DFT results

hexagonal HfN (hafnium(III) nitride) in #194 / PBE / unit cell volume (4 atoms) 47.32 Å³